- Ga3PAs2 [I-4m2, #119]: DFT-PBEsol elastic constant C33 116.7 GPa, elastic constant C44 58.68 GPa, Poisson's ratio (Hill average) 0.241, Vickers hardness (empirical estimate) 7.001 GPa, longitudinal speed of sound in a polycrystal 5.235 km/s, transverse speed of sound in a polycrystal 3.059 km/s
- cubic SrTiO3 [Pm-3m, #221]: r2SCANh elastic constant C33 364 GPa, elastic constant C44 127 GPa, elastic constant C66 127 GPa; vs lab value: C44 = 123.6 GPa (cubic, single crystal)
- MgZrSb [P4/nmm]: DFT-PBEsol elastic constant C33 162.9 GPa, elastic constant C44 34.19 GPa, Drude plasma energy (mean over directions) 2.973 eV, Drude plasma energy (in the basal plane) 3.610 eV, Drude plasma energy (along c) 0.675 eV, resistivity times mean free path, ρλ (mean over directions) 32.78 10⁻¹⁶ Ω m²
- Cu5SbTe2 [I4/mmm]: r2SCAN+rVV10 elastic constant C33 48.37 GPa, elastic constant C44 22.71 GPa, Poisson's ratio (Hill average) 0.295
- sinoite (Si2ON2): DFT (LDA) elastic constant C33 315 GPa, elastic constant C44 136 GPa, elastic constant C66 73.9 GPa
- alpha-Tl: r2SCAN+rVV10 elastic constant C33 59.2 GPa, elastic constant C44 8.5 GPa, elastic constant C66 3.9 GPa; vs lab value: C33 = 52.8 GPa (single crystal, 300 K), C44 = 7.2 GPa (hexagonal, single crystal, 298 K), C66 = 2.7 GPa (hcp, 300 K)
- BaMn2P2 [I4/mmm, #139]: HSE06+D3 elastic constant C33 93.4 GPa, elastic constant C44 32.8 GPa, elastic constant C66 47.1 GPa
- MgTaAu6 [P4/mmm, #123]: HISS elastic constant C33 169.7 GPa, elastic constant C44 52.14 GPa, Poisson's ratio (Hill average) 0.386
- RbHgBiF6 [P312, #149]: DFT-PBEsol elastic constant C33 16.75 GPa, elastic constant C44 9.24 GPa, Poisson's ratio (Hill average) 0.338, longitudinal speed of sound in a polycrystal 2.457 km/s, transverse speed of sound in a polycrystal 1.215 km/s, elastic Debye temperature 146.8 K
- rock-salt RbI [Fm-3m, #225]: optB88-vdW elastic constant C33 32.9 GPa, elastic constant C44 2.6 GPa, elastic constant C66 2.6 GPa; vs lab value: C44 = 2.8 GPa (rock-salt)
- CeS [Fm-3m]: RPBE elastic constant C33 195 GPa, elastic constant C44 30.0 GPa, elastic constant C66 30.0 GPa
- Ni3V2O8 [Cmce]: rev-vdW-DF2 elastic constant C33 222 GPa, elastic constant C44 59.2 GPa, elastic constant C66 63.3 GPa
- HfCrN [P4/nmm, #129]: DFT-PBEsol elastic constant C33 479.2 GPa, elastic constant C44 81.65 GPa, Poisson's ratio (Hill average) 0.282, longitudinal speed of sound in a polycrystal 6.226 km/s, transverse speed of sound in a polycrystal 3.428 km/s, elastic Debye temperature 502.2 K
- Y2HfCu6 [P6/mmm]: DFT-PBEsol elastic constant C33 106.3 GPa, elastic constant C44 27.11 GPa, Poisson's ratio (Hill average) 0.378, longitudinal speed of sound in a polycrystal 4.094 km/s, transverse speed of sound in a polycrystal 1.812 km/s, elastic Debye temperature 239.4 K
- Zr4FeNi [I422, #97]: DFT (r2SCAN) elastic constant C33 164.0 GPa, elastic constant C44 31.71 GPa, Poisson's ratio (Hill average) 0.400
- NaLiHSiB3O8 [P21/c]: MS2 elastic constant C33 131 GPa, elastic constant C44 34.8 GPa, elastic constant C66 30.2 GPa